monoclinic K2Li2HfSe4 in C2/m, #12 was studied in N12-SX (remark: doubtful), where its conduction-band effective mass equals 0.47 mₑ.

Within r2SCAN meta-GGA, Co2NbIn in P4/mmm is found to have a wavelength of the dip in R(λ) of 400 nm and a reflectivity at the dip of 50 %.

Within r²SCAN+rVV10, orthorhombic SbPSe3 in Pnma, #62 is found to have an electron mass parallel to the b-axis of 0.097 mₑ, an electron effective mass along a of 0.14 mₑ and a me*[001] of 1.5 mₑ.

Within r²SCAN+U, monoclinic TlGa2NpBr6 in P21/c, #14 is found to have a site-resolved magnetic moment (Np) of 3.78 μB.

Within r2SCAN meta-GGA, tetragonal SrRh4B4 in P42/n, #86 is found to have a bare conduction-electron plasma energy Ep of 3.06 eV, a lowest bare plasma energy over all polarisations of 1.88 eV, a lowest-energy plasmon of 17.58 eV, a solar-weighted absorptance of an optically thick sample of 49 %, a T_vis of a 10 nm film of 24 % and a spectral width of the indefinite-permittivity range of 0.00 eV.

Within r2SCAN meta-GGA, tetragonal YBiO4 in I41/a, #88 is found to have a calculated lowest direct bandgap including spin-orbit interaction of 1.53 eV.

Within r2SCAN meta-GGA, hexagonal KCa3N12 in P6/mmm, #191 is found to have an incompressibility of 60 GPa.

Within r2SCAN meta-GGA, hexagonal BaAg3Ga2 in P6/mmm, #191 is found to have a bulk resistivity times mean free path along the axis where the product is largest of 16.4 ×10⁻¹⁶ Ω m².